{"formula": "Heusler HfCo2Ga", "xc": "r2SCAN", "volume of the conventional unit cell [Å³]": 214.6, "number of atoms in the cell": 16, "volume per atom [Å³]": 13.41}
{"formula": "Sr16CrGe15O48", "sg": "Fm-3m", "xc": "r2SCANh", "volume of the conventional unit cell [Å³]": 3488, "number of formula units Z": 4, "volume per atom [Å³]": 10.90}
{"formula": "monoclinic Cu3Br2Cl", "sg": "C2/m", "xc": "r2SCAN+rVV10", "volume of the conventional unit cell (24 atoms) [Å³]": 500.2}
{"formula": "O3-NaCrO2", "xc": "r2SCAN+U", "volume of the conventional unit cell (hexagonal axes) [Å³]": 121.9, "number of atoms in the cell": 12}
{"formula": "La2NiZn", "sg": "Amm2", "xc": "PBEsol", "volume of the conventional unit cell (Z = 2) [Å³]": 192.6}
{"formula": "monoclinic BaSrCa2F8", "sg": "P2/m", "xc": "SevenNet-0+D3(BJ) (machine-learned potential)", "volume of the conventional unit cell [Å³]": 191.6, "number of atoms in the cell": 12}
{"formula": "tetragonal Au2CuSbS4", "sg": "I-42m", "xc": "PET-MAD-S 1.6 (machine-learned potential)", "volume of the conventional unit cell (Z = 2) [Å³]": 351.0, "volume per atom [Å³]": 21.94}
{"formula": "cubic V3Sb7", "sg": "Im-3m", "xc": "SevenNet-0 (machine-learned potential)", "volume of the conventional unit cell [Å³]": 897.4, "number of formula units Z": 4, "volume per atom [Å³]": 22.44}
{"formula": "ZrCuInAl", "sg": "Pmmm", "xc": "r2SCAN", "volume of the conventional unit cell [Å³]": 71.12, "number of formula units Z": 1}
{"formula": "2H-NbSe2", "xc": "optB88-vdW", "volume of the conventional unit cell [Å³]": 133.0, "number of atoms in the cell": 6, "volume per atom [Å³]": 22.17}
{"formula": "SrCaCo4Al4N8", "sg": "P1", "xc": "SevenNet-0 (machine-learned potential)", "volume of the conventional unit cell [Å³]": 205.8, "number of formula units Z": 1}
{"formula": "tetragonal TaGeSi", "sg": "P4/mmm", "xc": "PET-OMat-S (machine-learned potential)", "volume of the conventional unit cell (6 atoms) [Å³]": 93.62}
{"formula": "orthorhombic Sr2CuGa3", "sg": "Pmm2", "xc": "PET-OMAD-S (machine-learned potential)", "volume of the conventional unit cell (6 atoms) [Å³]": 145.5}
{"formula": "orthorhombic W2Ru3PtNi2", "sg": "Fmmm", "xc": "PBEsol", "volume of the conventional unit cell (32 atoms) [Å³]": 427.3}
{"formula": "rhombohedral Be2Hg5Te7", "sg": "R3m", "xc": "r2SCAN", "volume of the conventional unit cell (hexagonal axes) [Å³]": 1335, "number of formula units Z": 3}
{"formula": "cubic Cs7NaSi8", "sg": "Pa-3", "xc": "r2SCAN", "volume of the conventional unit cell [Å³]": 2493, "number of formula units Z": 4}
{"formula": "rhombohedral Si3Ge7", "sg": "R3m", "xc": "PBEsol", "volume of the conventional unit cell (hexagonal axes) [Å³]": 655.1, "number of atoms in the cell": 30}
{"formula": "rhombohedral InPb2Te", "sg": "R-3m", "xc": "PBE", "volume of the conventional unit cell (hexagonal axes) [Å³]": 400.3, "number of atoms in the cell": 12, "volume per atom [Å³]": 33.36}
{"formula": "defect chalcopyrite HgGa2S4", "xc": "r2SCAN+rVV10", "volume of the conventional unit cell [Å³]": 313.3, "number of atoms in the cell": 14}
{"formula": "monoclinic Li2CuTaS4", "sg": "Pc", "xc": "PBEsol", "volume of the conventional unit cell (16 atoms) [Å³]": 327.0}
{"formula": "Ba3As2S8", "sg": "P-3m1", "xc": "r2SCAN+rVV10", "volume of the conventional unit cell (13 atoms) [Å³]": 343.8}
{"formula": "monoclinic Ba2CaB2S6", "sg": "C2/m", "xc": "r2SCAN", "volume of the conventional unit cell [Å³]": 531.6, "number of atoms in the cell": 22}
{"formula": "tetragonal CaPd6Bi", "sg": "I4/mmm", "xc": "r2SCAN", "volume of the conventional unit cell [Å³]": 549.4, "number of atoms in the cell": 32, "volume per atom [Å³]": 17.17}
{"formula": "Mg2SiGeAs4", "sg": "I-4", "xc": "r2SCAN", "volume of the conventional unit cell (16 atoms) [Å³]": 384.3}